Simulation summary

We ran DFT-PBEsol on Hf3As2S3 [#189] and found that its conventional cell volume (8 atoms) is 157.9 Å³.
We ran DFT (LDA) on La3AlC [#221] and found that its unit cell volume (Z = 1) is 134.4 Å³.
When SnGeSi [#25] is calculated with SCAN, the unit cell volume (12 atoms) is 306.1 Å³ and the volume per atom is 25.51 Å³.
We ran PET-OMat-S (machine-learned potential) on CoAu2Ni2 [#107] and found that its cell volume V is 136.8 Å³ and its number of atoms in the cell is 10.
We ran DFT-PBEsol on K2Sb4S7 [#15] and found that its unit-cell volume (Z = 4) is 1378 Å³.
When GeSiN2O [#8] is calculated with DFT-r2SCAN, the unit cell volume is 128.2 Å³, the number of formula units Z is 2 and the volume per atom is 12.82 Å³.
When Sr2AuSb [#225] is calculated with DFT-PBEsol, the conventional cell volume is 469.5 Å³ and the number of atoms in the cell is 16.
We ran DFT-PBEsol on SrHfRu6Si4 [#191] and found that its volume of the unit cell is 188.6 Å³ and its number of atoms in the cell is 12.
We ran PET-OMat-S (machine-learned potential) on CaZrPd6B [#99] and found that its unit cell volume is 145.2 Å³ and its number of formula units Z is 1.
When WC-type MoN [P-6m2] is calculated with PBE+D3(BJ), the cell volume is 19.86 Å³, the number of atoms in the cell is 2 and the volume per atom is 9.929 Å³.
When InAlO3 [#148] is calculated with DFT-PBEsol, the cell volume (hexagonal axes, 30 atoms) is 316.8 Å³ and the volume per atom is 10.56 Å³.
When RhPt2Zn [#123] is calculated with SCAN, the volume of the conventional unit cell is 56.02 Å³ and the number of formula units Z is 1.
We ran DFT-r2SCAN on ordered Zr0.5Ti0.5Ga3 [#123] and found that its volume of the unit cell (8 atoms) is 130.5 Å³ and its volume per atom is 16.31 Å³.
When LiBiF6 [R-3] is calculated with DFT-r2SCAN, the cell volume (hexagonal axes, Z = 3) is 316.3 Å³ and the volume per atom is 13.18 Å³.
When fluorite-type CoSi2 [#225] is calculated with DFT-PBE, the cell volume (12 atoms) is 153.8 Å³.
We ran DFT-r2SCAN on CdMg2S2Se [#8] and found that its volume of the unit cell (Z = 2) is 295.6 Å³.